Crystal	Space group	Theory	Density of states within about 0.2 eV of the Fermi level [states/eV per atom]
Y$_2$HfInN	P4/mmm	r2SCAN+SOC	0.697